crystal	symmetry	theory	remark	result
lanthanum arsenide	F-43m, No. 216	PBE+D3(BJ)	-	unit-cell volume (Z = 4) 305.5 Å³
AlZnNiZr	P-6m2, No. 187	r2SCAN meta-GGA	-	volume of the conventional unit cell (Z = 2) 123.4 Å³
Bi2Pd5	C2/m, No. 12	r2SCAN meta-GGA	-	cell volume V (Z = 4) 506.0 Å³
Au2RhSc	I4/mmm, No. 139	SevenNet-0 (machine-learned potential)	doubtful: it relaxed to a cell whose proportions differ from the given one's by over 8%	unit cell volume 136.5 Å³; number of formula units Z 2
V2CeF8	C2/m, No. 12	r²SCAN+U	-	unit cell volume (22 atoms) 297.7 Å³
GaPd3Ca2	R-3m, No. 166	r2SCAN meta-GGA	-	cell volume V (hexagonal axes, 18 atoms) 337.3 Å³
LuLiO2	R-3m, No. 166	r2SCAN meta-GGA	-	unit cell volume (hexagonal axes) 139.2 Å³; number of formula units Z 3
NiRhGe	F-43m, No. 216	PET-OMat-S (machine-learned potential)	-	unit cell volume (Z = 4) 176.7 Å³
BeZnGeSiN4	I-4, No. 82	r2SCAN meta-GGA	-	cell volume V (Z = 2) 155.7 Å³; volume per atom 9.730 Å³
GeCuPF	P4/mmm	DFT (PBE)	-	unit-cell volume 61.28 Å³; number of formula units Z 1
GaMo3C2	P6_3/mmc, No. 194	r2SCAN meta-GGA	-	volume of the unit cell 290.6 Å³; number of atoms in the cell 24
CdCaSrS3	C2/c, No. 15	WC	-	conventional cell volume (24 atoms) 550.2 Å³; volume per atom 22.92 Å³
praseodymium oxyselenide	P-3m1, No. 164	SevenNet-l3i5 (machine-learned potential)	-	unit cell volume (Z = 1) 101.3 Å³; volume per atom 20.26 Å³
SbSe2	C2/m, No. 12	vdW-DF-cx	-	volume of the unit cell 629.0 Å³; number of formula units Z 8
MnMoVGe	F-43m, No. 216	SOGGA	not the ground state	volume of the conventional unit cell (16 atoms) 207.3 Å³
Ag4LiF7	P1, No. 1	r2SCAN meta-GGA	-	volume of the conventional unit cell (Z = 1) 157.8 Å³; volume per atom 13.15 Å³
Hg2Pb3Se2Te3	Immm, No. 71	MACE-MPA-0 (machine-learned potential)	-	volume of the conventional unit cell 618.8 Å³; number of atoms in the cell 20; volume per atom 30.94 Å³
Bi2SbAs	R3m, No. 160	r²SCAN+rVV10	-	unit cell volume (hexagonal axes) 383.4 Å³; number of formula units Z 3; volume per atom 31.95 Å³
C7H5As	Pc, No. 7	PET-OMAD-S+D3(BJ) (machine-learned potential)	-	unit-cell volume (26 atoms) 301.2 Å³; volume per atom 11.58 Å³
magnesium peroxide	Pa-3, No. 205	DFT-LDA	-	conventional cell volume (12 atoms) 109.2 Å³
NiSr3O4	R-3c, No. 167	r2SCAN meta-GGA	-	volume of the unit cell (hexagonal axes, Z = 6) 745.3 Å³; volume per atom 15.53 Å³
CoLuC	P4_2/mmc, No. 131	r²SCAN+rVV10	-	unit-cell volume 84.66 Å³; number of formula units Z 2; volume per atom 14.11 Å³
NbWCN	Pm, No. 6	r2SCAN meta-GGA	-	unit cell volume 92.72 Å³; number of formula units Z 2
IrNi2MgB	P4/mmm	DFT (PBEsol)	-	unit cell volume 59.77 Å³; number of atoms in the cell 5; volume per atom 11.95 Å³
Co2LaSi2	P4/nmm, No. 129	r2SCAN meta-GGA	-	unit-cell volume 157.9 Å³; number of formula units Z 2
PbCdBa	P6_3mc, No. 186	r2SCAN meta-GGA	-	volume of the conventional unit cell 204.2 Å³; number of atoms in the cell 6; volume per atom 34.04 Å³
Pt8RhRe2	C2/m, No. 12	BEEF-vdW	-	unit cell volume (22 atoms) 341.9 Å³; volume per atom 15.54 Å³
Mo3Ta5	P4/mmm, No. 123	vdW-DF2	-	unit-cell volume (8 atoms) 144.6 Å³
dibarium nitride	P-6m2, No. 187	rev-vdW-DF2	-	conventional cell volume (Z = 5) 504.9 Å³; volume per atom 33.66 Å³
magnesium metavanadate	C2/m, No. 12	HSE06 hybrid DFT	-	volume of the conventional unit cell (Z = 2) 238.3 Å³; volume per atom 13.24 Å³
arsenolite (As4O6)	Fd-3m	r2SCAN meta-GGA	-	cell volume V (80 atoms) 1412 Å³
NiAuP	P4/nmm, No. 129	r2SCAN meta-GGA	-	unit cell volume (Z = 2) 86.19 Å³